MoSSe/MoTeSe vdW heterojunction by r2SCAN+rVV10 with HSE06 band edges -> CBO (MoSSe relative to MoTeSe) 0.510 eV
C$_5$H$_{13}$NO (P2$_1$/c) by r2SCAN+rVV10 -> C 2p orbital occupancy per atom 3.0, centroid of the occupied C 2p PDOS (E$_{VBM}$ = 0) -4.03 eV, H 1s orbital occupancy per atom 0.6, centroid of the occupied H 1s PDOS (E$_{VBM}$ = 0) -4.76 eV, O 2p orbital occupancy per atom 5.0, centroid of the occupied O 2p PDOS (E$_{VBM}$ = 0) -3.31 eV
GeMoTe$_6$ (C2/m) by r2SCAN+rVV10 -> electronic density of states N(E$_F$) with SO coupling 0.37 per eV per atom
Rb$_2$NbSeCl$_5$ (I4mm) by PBEsol+DMFT -> largest long-lived d-shell local moment in the paramagnetic state 0.000 Bohr magnetons, largest instantaneous d-shell magnetic moment 1.564 Bohr magnetons